Task: estimate the r²SCAN result for full-Heusler ScNi$_2$Sn (remark: without LO-TO splitting).
Answer: highest-frequency Γ mode without LO–TO splitting 248 cm-1

Task: estimate the SevenNet-0 (machine-learned potential) result for Ta$_2$Nb$_4$C$_3$ (P3m1, trigonal) (remark: without LO-TO splitting).
Answer: highest-frequency Γ mode without LO–TO splitting 597 cm-1

Q: What does HSE06 give for Zn$_6$S$_3$Se$_2$Te (P3m1, trigonal) (remark: without LO-TO splitting)?
A: The highest-frequency Γ mode without LO–TO splitting is 330 cm-1.

Task: estimate the PET-OMat-S (machine-learned potential) result for Ta$_4$ReWTiMn (Pmm2, orthorhombic) (remark: without LO-TO splitting).
Answer: highest-frequency Γ mode without LO–TO splitting 252 cm-1

Task: estimate the r²SCAN result for CdIn$_5$ (P4/mmm, tetragonal) (remark: without LO-TO splitting).
Answer: highest-frequency Γ mode without LO–TO splitting 110 cm-1

Task: estimate the MACE-MPA-0 (machine-learned potential) result for Na$_3$H$_2$F (Immm, orthorhombic) (external pressure of 1.5 GPa) (remark: without LO-TO splitting).
Answer: highest-frequency Γ mode without LO–TO splitting 849 cm-1

Task: estimate the r²SCAN result for HfNF (P21/c) (remark: without LO-TO splitting).
Answer: highest-frequency Γ mode without LO–TO splitting 839 cm-1

Q: What does r²SCAN give for ZnRuO$_4$ (P2/c, monoclinic) (remark: without LO-TO splitting)?
A: The highest-frequency Γ mode without LO–TO splitting is 788 cm-1.

Task: estimate the PET-OMat-S (machine-learned potential) result for Ba2BiH (P4/nmm) (remark: without LO-TO splitting).
Answer: highest-frequency Γ mode without LO–TO splitting 779 cm-1

Q: What does PET-OMAD-S (machine-learned potential) give for Zr$_2$Ta$_3$Ge$_4$ (P2$_1$/c, monoclinic) (remark: without LO-TO splitting)?
A: The highest-frequency Γ mode without LO–TO splitting is 278 cm-1.

When SnO2 (rutile, P42/mnm) is measured, the highest zone-centre phonon is 782 cm⁻¹ (single crystal, B2g).
Q: What does r²SCAN give for alpha-PbO2-type SnO$_2$ (Pbcn, orthorhombic) (remark: without LO-TO splitting)?
A: The highest-frequency Γ mode without LO–TO splitting is 744 cm-1.

As measured, GaS (P63/mmc) has a highest zone-centre phonon of 360.7 cm⁻¹ (β, 298 K, A1g mode, Raman).
Task: estimate the r2SCAN+rVV10 result for β-GaS (P6$_3$/mmc, hexagonal) (remark: without LO-TO splitting).
Answer: highest-frequency Γ mode without LO–TO splitting 366 cm-1

Q: What does r²SCAN give for Sr$_6$Mg$_{23}$ (Fm$\bar{3}$m, cubic) (remark: without LO-TO splitting)?
A: The highest-frequency Γ mode without LO–TO splitting is 271 cm-1.

Task: estimate the r²SCAN result for Hf$_3$B$_4$ (Immm, orthorhombic) (remark: without LO-TO splitting).
Answer: highest-frequency Γ mode without LO–TO splitting 732 cm-1

Q: What does PBEsol give for Ag$_5$Al (P4/mmm, tetragonal) (external pressure of 1.5 GPa) (remark: without LO-TO splitting)?
A: The highest-frequency Γ mode without LO–TO splitting is 258 cm-1.

Task: estimate the r²SCAN result for Ca$_3$PN (Pm$\bar{3}$m, cubic) (remark: without LO-TO splitting).
Answer: highest-frequency Γ mode without LO–TO splitting 388 cm-1